| formula | space group | functional | result |
|---|---|---|---|
| BaSc2TiO6 | Imm2, No. 44 | MACE-MPA-0+D3(BJ) (machine-learned potential) | unit cell volume (Z = 2) 258.4 Å³; volume per atom 12.92 Å³ |
| Ba2Mg2Se3S | Pmm2 | DFT-r2SCAN | unit cell volume 223.6 Å³; number of formula units Z 1 |
| Ba2Rh4InSb3 | P-4m2, No. 115 | DFT-r2SCAN | unit cell volume (10 atoms) 231.5 Å³ |
| AlB2-type VB2 | P6/mmm | DFT-PBE | unit cell volume (3 atoms) 23.52 Å³; volume per atom 7.840 Å³ |
| KAg2SbS4 | I-42m, No. 121 | B3LYP | unit cell volume 449.9 Å³; number of atoms in the cell 16 |
| BiAs3O6 | P4_332, No. 212 | r2SCAN+rVV10 | unit cell volume (Z = 8) 1294 Å³; volume per atom 16.17 Å³ |
| YCo2Ge2 | I4/mmm, No. 139 | PET-OMat-S (machine-learned potential) | unit cell volume 158.8 Å³; number of formula units Z 2 |
| NbCo3P2 | Pm, No. 6 | r2SCAN+rVV10 | unit cell volume 905.6 Å³; number of atoms in the cell 78 |